DFT results

PET-OMat-S (machine-learned potential) run on hexagonal WMoN₂ [#187] finished: volume of the unit cell = 163.1 Å³, number of atoms in the cell = 16
r2SCAN run on monoclinic In₅Te [#8] finished: unit-cell volume (Z = 2) = 350.2 Å³
PBE run on B20 CoSi finished: unit cell volume = 86.73 Å³, number of atoms in the cell = 8
LDA run on cubic InB₃As₄ [#215] finished: unit cell volume = 135.2 Å³, number of atoms in the cell = 8, volume per atom = 16.90 Å³
PET-OMat-S (machine-learned potential) run on tetragonal LaGe₂TaO₈ [#119] finished: conventional cell volume (24 atoms) = 311.5 Å³, volume per atom = 12.98 Å³
PBEsol run on wurtzite-derived ZnTiN₂ finished: conventional cell volume = 189.4 Å³, number of atoms in the cell = 16
r2SCAN+rVV10 run on cubic LaI₂ [#216] finished: cell volume V = 1972 Å³, number of formula units Z = 16
r2SCAN+rVV10 run on cubic La₃Th₅ [#229] finished: unit cell volume = 1035 Å³, number of formula units Z = 4
PBEsol run on tetragonal Zr₂N₂O [#139] (remark: doubtful: it relaxed to a cell whose proportions differ from the given one's by over 8%) finished: unit cell volume = 175.3 Å³, number of atoms in the cell = 10
PBEsol run on AlB2-type VB₂ [#191] finished: cell volume = 23.03 Å³, number of formula units Z = 1, volume per atom = 7.676 Å³
revPBE+D3 run on hexagonal LaI₃ [#176] finished: unit cell volume (8 atoms) = 314.3 Å³, volume per atom = 39.29 Å³
PBE run on trigonal In₂Al₅BN₈ [#156] finished: volume of the conventional unit cell (16 atoms) = 181.5 Å³
MACE-MPA-0 (machine-learned potential) run on Mn3Ir [P63/mmc] finished: conventional cell volume = 94.35 Å³, number of atoms in the cell = 8
HSE06 run on ScRuZn5 [P4/mmm] finished: conventional cell volume = 119.7 Å³, number of atoms in the cell = 7
SevenNet-l3i5 (machine-learned potential) run on pyrochlore-type La₂Zr₂O₇ finished: unit-cell volume = 1292 Å³, number of atoms in the cell = 88
r2SCAN run on hexagonal NbRh₃ [#194] finished: cell volume V = 115.6 Å³, number of atoms in the cell = 8, volume per atom = 14.45 Å³